Calculated properties

At the DFT-r2SCAN level, Y3Ag4Sn4 (Immm) shows an interband contribution to ε2 at 0.5 eV of 35, an interband contribution to ε2 at 0.75 eV of 20, an interband contribution to ε2 at 1 eV of 16, an interband contribution to ε2 at 1.25 eV of 16, an interband contribution to ε2 at 1.5 eV of 22 and an interband contribution to ε2 at 2 eV of 19.

At the DFT-r2SCAN level, BiPd2Se3 (P-3m1) shows an interband contribution to ε2 at 3 eV of 13 and an interband contribution to ε2 at 5 eV of 3.6.

At the DFT-r2SCAN level, cubic BaPbO3 (Pm-3m) shows an interband contribution to ε2 at 3 eV of 1.6 and an interband contribution to ε2 at 5 eV of 4.7.

According to DFT-r2SCAN, Sc5Rh2Al4 (Pbam) has an interband contribution to ε2 at 0.5 eV of 99, an interband contribution to ε2 at 0.75 eV of 57, an interband contribution to ε2 at 1 eV of 34, an interband contribution to ε2 at 1.25 eV of 24, an interband contribution to ε2 at 1.5 eV of 22 and an interband contribution to ε2 at 2 eV of 18.

According to r2SCAN+rVV10, SrCuBi2 (I4/mmm) has an interband contribution to ε2 at 0.5 eV of 46, an interband contribution to ε2 at 0.75 eV of 37, an interband contribution to ε2 at 1 eV of 15, an interband contribution to ε2 at 1.25 eV of 5.3, an interband contribution to ε2 at 1.5 eV of 3.2 and an interband contribution to ε2 at 2 eV of 3.3.

At the DFT-r2SCAN level, TaPd9Al2 (P4/mmm) shows an interband contribution to ε2 at 3 eV of 15 and an interband contribution to ε2 at 5 eV of 6.3.

At the DFT-r2SCAN level, Mg6In2Sn (P42/mnm) shows an interband contribution to ε2 at 0.5 eV of 146, an interband contribution to ε2 at 0.75 eV of 89, an interband contribution to ε2 at 1 eV of 58, an interband contribution to ε2 at 1.25 eV of 48, an interband contribution to ε2 at 1.5 eV of 39 and an interband contribution to ε2 at 2 eV of 18.

According to DFT-r2SCAN, CaNbO3 (R3c) has an interband contribution to ε2 at 3 eV of 0.69 and an interband contribution to ε2 at 5 eV of 1.5.

At the r2SCAN+rVV10 level, SrZrSb2 (R-3m) shows an interband contribution to ε2 at 0.5 eV of 1.6, an interband contribution to ε2 at 0.75 eV of 14, an interband contribution to ε2 at 1 eV of 23, an interband contribution to ε2 at 1.25 eV of 20, an interband contribution to ε2 at 1.5 eV of 17 and an interband contribution to ε2 at 2 eV of 6.8.

At the DFT-r2SCAN level, MnNi3Al2 (P-3m1) shows an interband contribution to ε2 at 3 eV of 9.4 and an interband contribution to ε2 at 5 eV of 8.0.

At the DFT-r2SCAN level, Y4RuIn2 (C2/m) shows an interband contribution to ε2 at 3 eV of 10 and an interband contribution to ε2 at 5 eV of 7.4.

According to DFT-r2SCAN, ScTaCr4 (F-43m) has an interband contribution to ε2 at 3 eV of 18 and an interband contribution to ε2 at 5 eV of 9.2.

At the DFT-r2SCAN level, CoZnSb (F-43m) shows an interband contribution to ε2 at 0.5 eV of 37, an interband contribution to ε2 at 0.75 eV of 12, an interband contribution to ε2 at 1 eV of 11, an interband contribution to ε2 at 1.25 eV of 17, an interband contribution to ε2 at 1.5 eV of 14 and an interband contribution to ε2 at 2 eV of 17.

According to DFT-r2SCAN, Sc5CuIn4 (P4/mmm) has an interband contribution to ε2 at 3 eV of 12 and an interband contribution to ε2 at 5 eV of 11.

At the DFT-r2SCAN level, Sc4BiS2 (Cmcm) shows an interband contribution to ε2 at 0.5 eV of 73, an interband contribution to ε2 at 0.75 eV of 47, an interband contribution to ε2 at 1 eV of 23, an interband contribution to ε2 at 1.25 eV of 19, an interband contribution to ε2 at 1.5 eV of 16 and an interband contribution to ε2 at 2 eV of 13.

According to r2SCAN+rVV10, V3InSb5 (P6/mmm) has an interband contribution to ε2 at 0.5 eV of 45, an interband contribution to ε2 at 0.75 eV of 43, an interband contribution to ε2 at 1 eV of 28, an interband contribution to ε2 at 1.25 eV of 23, an interband contribution to ε2 at 1.5 eV of 25 and an interband contribution to ε2 at 2 eV of 19.

According to DFT-r2SCAN, Li8SrCd4 (I4/mmm) has an interband contribution to ε2 at 3 eV of 2.6 and an interband contribution to ε2 at 5 eV of 1.6.

According to DFT-r2SCAN, La6RhAg5 (Cmmm) has an interband contribution to ε2 at 3 eV of 9.1 and an interband contribution to ε2 at 5 eV of 5.6.

According to DFT-r2SCAN, Y4Pd15Sb (P4/mmm) has an interband contribution to ε2 at 3 eV of 20 and an interband contribution to ε2 at 5 eV of 9.8.

At the DFT-r2SCAN level, Zr4TiSiSb2 (I4/mcm) shows an interband contribution to ε2 at 0.5 eV of 59, an interband contribution to ε2 at 0.75 eV of 47, an interband contribution to ε2 at 1 eV of 38, an interband contribution to ε2 at 1.25 eV of 28, an interband contribution to ε2 at 1.5 eV of 22 and an interband contribution to ε2 at 2 eV of 14.

According to DFT-r2SCAN, PuB2 (P6/mmm) has an interband contribution to ε2 at 0.5 eV of 66, an interband contribution to ε2 at 0.75 eV of 46, an interband contribution to ε2 at 1 eV of 37, an interband contribution to ε2 at 1.25 eV of 28, an interband contribution to ε2 at 1.5 eV of 28 and an interband contribution to ε2 at 2 eV of 21.

According to DFT-r2SCAN, YAuGa (P63/mmc) has an interband contribution to ε2 at 3 eV of 7.6 and an interband contribution to ε2 at 5 eV of 8.5.

At the DFT-r2SCAN level, Nb12Zn3Sn (Pmmm) shows an interband contribution to ε2 at 3 eV of 20 and an interband contribution to ε2 at 5 eV of 10.

According to DFT-r2SCAN, Pt2GaCrO8 (Cmmm) has an interband contribution to ε2 at 3 eV of 4.5 and an interband contribution to ε2 at 5 eV of 6.3.

At the DFT-r2SCAN level, Y2Al (Cmcm) shows an interband contribution to ε2 at 3 eV of 14 and an interband contribution to ε2 at 5 eV of 4.7.

According to DFT-r2SCAN, LaNiCuGaSn (P4/nmm) has an interband contribution to ε2 at 0.5 eV of 64, an interband contribution to ε2 at 0.75 eV of 33, an interband contribution to ε2 at 1 eV of 29, an interband contribution to ε2 at 1.25 eV of 24, an interband contribution to ε2 at 1.5 eV of 18 and an interband contribution to ε2 at 2 eV of 12.

According to r2SCAN+rVV10, C10H8BrS8 (C2/c) has an interband contribution to ε2 at 3 eV of 2.1 and an interband contribution to ε2 at 5 eV of 2.6.

According to DFT-r2SCAN, Mg4GaSn3 (Pmm2) has an interband contribution to ε2 at 3 eV of 20 and an interband contribution to ε2 at 5 eV of 3.7.

According to DFT-r2SCAN, Tc2P3 (C2/m) has an interband contribution to ε2 at 0.5 eV of 20, an interband contribution to ε2 at 0.75 eV of 15, an interband contribution to ε2 at 1 eV of 19, an interband contribution to ε2 at 1.25 eV of 12, an interband contribution to ε2 at 1.5 eV of 11 and an interband contribution to ε2 at 2 eV of 12.

According to DFT-r2SCAN, HfZr2N (Cmc21) has an interband contribution to ε2 at 3 eV of 11 and an interband contribution to ε2 at 5 eV of 7.4.

According to DFT-r2SCAN, Y2Pd4CuSb3 (P-4m2) has an interband contribution to ε2 at 0.5 eV of 65, an interband contribution to ε2 at 0.75 eV of 46, an interband contribution to ε2 at 1 eV of 27, an interband contribution to ε2 at 1.25 eV of 19, an interband contribution to ε2 at 1.5 eV of 16 and an interband contribution to ε2 at 2 eV of 10.

According to r2SCAN+rVV10, Sr3Bi4 (Cmcm) has an interband contribution to ε2 at 0.5 eV of 31, an interband contribution to ε2 at 0.75 eV of 10, an interband contribution to ε2 at 1 eV of 14, an interband contribution to ε2 at 1.25 eV of 18, an interband contribution to ε2 at 1.5 eV of 23 and an interband contribution to ε2 at 2 eV of 21.